{"compound": "La4Pt6O19", "space_group": "I23", "method": "DFT-r2SCAN", "unit cell volume (Z = 2) [Å³]": 744.7}
{"compound": "Pb5S7SeZn3", "space_group": "No. 156", "method": "DFT-PBE", "cell volume (Z = 1) [Å³]": 467.3, "volume per atom [Å³]": 29.21}
{"compound": "AgCrF6", "space_group": "No. 2", "method": "r2SCAN+U", "unit cell volume (Z = 1) [Å³]": 103.2}
{"compound": "B2O4Pb", "space_group": "No. 66", "method": "DFT-r2SCAN", "conventional cell volume [Å³]": 312.3, "number of formula units Z": 4}
{"compound": "Ag4O7V2", "space_group": "No. 61", "method": "r2SCAN+rVV10", "cell volume [Å³]": 2735, "number of atoms in the cell": 208}
{"compound": "Ni3Ti", "space_group": "No. 59", "method": "PET-MAD-S 1.6 (machine-learned potential)", "cell volume (Z = 2) [Å³]": 91.94}
{"compound": "Cs7F11Fe2", "space_group": "No. 65", "method": "r2SCAN+U", "volume of the conventional unit cell (40 atoms) [Å³]": 881.2}
{"compound": "AgCuIn4", "space_group": "I422", "method": "PET-MAD-S 1.6 (machine-learned potential)", "cell volume V (12 atoms) [Å³]": 251.8}
{"compound": "In3Ga2B2P7", "space_group": "R3m", "method": "GFN1-xTB (tight binding)", "cell volume (hexagonal axes, Z = 3) [Å³]": 887.7}
{"compound": "AsIn2P", "space_group": "No. 160", "method": "PET-MAD-S 1.6 (machine-learned potential)", "unit-cell volume (hexagonal axes, 12 atoms) [Å³]": 324.5}
{"compound": "As2GeZn", "space_group": "No. 115", "method": "DFT (LDA)", "unit cell volume (Z = 1) [Å³]": 86.92}
{"compound": "Cd2MgO4Zn", "space_group": "No. 47", "method": "DFT-PBEsol", "unit cell volume [Å³]": 92.03, "number of formula units Z": 1, "volume per atom [Å³]": 11.50}
{"compound": "AsB3GaN3", "space_group": "No. 160", "method": "DFT-PBEsol", "cell volume V (hexagonal axes) [Å³]": 217.6, "number of formula units Z": 3}
{"compound": "FeCo2", "space_group": "I4/mmm", "method": "EAM (force field)", "unit cell volume [Å³]": 67.64, "number of formula units Z": 2}
{"compound": "inverse spinel Co2NiO4", "space_group": "No. 91", "method": "r2SCAN+U", "unit-cell volume [Å³]": 270.8, "number of atoms in the cell": 28}
{"compound": "K3NaNp2O6", "space_group": "No. 15", "method": "r2SCAN+U", "conventional cell volume [Å³]": 799.2, "number of formula units Z": 4, "volume per atom [Å³]": 16.65}